chalcopyrite BeGeP2 by PBEsol → conventional cell volume (16 atoms) 276.0 Å³
Ag6Cu3Al2In (space group #12) by PBEsol → unit cell volume (Z = 2) 369.5 Å³
KAuO2 (space group #63) by PBEsol → cell volume 307.8 Å³, number of atoms in the cell 16, volume per atom 19.24 Å³
SnSi2 (space group #164) by LDA → cell volume 139.9 Å³, number of formula units Z 2
wolframite-type ScNbO4 (space group #13) by PBEsol → cell volume (Z = 2) 138.4 Å³
Mg2ZnO3 (space group #71) by revPBE → cell volume 120.9 Å³, number of atoms in the cell 12
NdRu2O5 (space group C2/c) by r2SCAN → unit cell volume (Z = 4) 362.6 Å³, volume per atom 11.33 Å³
CsKCa2Bi2 (space group P4mm) by LDA → unit cell volume (6 atoms) 239.0 Å³
RbS3 (space group C2) by r2SCAN+rVV10 → cell volume 475.2 Å³, number of formula units Z 4
Nb2Ag (space group #129) by r2SCAN → unit-cell volume (Z = 2) 106.8 Å³, volume per atom 17.80 Å³
InB3As2Sb2 (space group #115) by r2SCAN+SOC → cell volume V (8 atoms) 153.8 Å³, volume per atom 19.23 Å³
PtAgCu2 (space group #166) by EAM (force field) → unit cell volume (hexagonal axes, 12 atoms) 166.3 Å³
SrInO6I (space group #149) by GAM → unit cell volume (Z = 1) 137.9 Å³
Mg4Co3RhSi2 (space group #38) by MACE-MPA-0 (machine-learned potential) → unit cell volume (Z = 2) 295.0 Å³
HfSSe (space group P-3m1) by vdW-DF3-opt2 → cell volume V (Z = 2) 140.3 Å³
Pb3Zr2TiO9 (space group #6) by PBEsol → unit cell volume (15 atoms) 207.8 Å³
LiGaGe (space group #216) by r2SCAN → cell volume V (Z = 4) 212.2 Å³, volume per atom 17.68 Å³
LaAl2SiSn (space group P3m1) by r2SCAN → volume of the conventional unit cell 122.4 Å³, number of atoms in the cell 5, volume per atom 24.48 Å³
K2BaGe4B14N14 (space group #1) by r2SCAN → volume of the conventional unit cell 1059 Å³, number of formula units Z 2
Zr4As3 (space group I-43d) by r2SCAN+rVV10 → unit cell volume 539.0 Å³, number of formula units Z 4
Mg5ZnSSe5 (space group #6) by PBE → volume of the unit cell 307.9 Å³, number of formula units Z 1, volume per atom 25.66 Å³
Y6ZrN6F2 (space group R-3m) by r2SCAN → cell volume (hexagonal axes) 633.1 Å³, number of formula units Z 3, volume per atom 14.07 Å³
CoIrAl2 (space group #123) by r2SCAN → volume of the unit cell (Z = 1) 50.60 Å³
NaFeGe2O6 (space group C2/c) by r2SCAN+U → conventional cell volume (40 atoms) 470.8 Å³